We ran DFT (PBEsol) on Zr2SiN4 [Pm] and found that its volume of the conventional unit cell (14 atoms) is 204.6 Å³. When As₂I₄NH₃ [P1, triclinic] is calculated with rev-vdW-DF2, the conventional cell volume (Z = 1) is 268.9 Å³. We ran DFT (r2SCAN) on the molybdenum carbide Mo₂C [Pnnm, orthorhombic] and found that its volume of the conventional unit cell is 74.34 Å³ and its number of atoms in the cell is 6. We ran r2SCAN+rVV10 on Ir₄OS₇ [P2/m, monoclinic] and found that its unit cell volume (24 atoms) is 381.6 Å³ and its volume per atom is 15.90 Å³.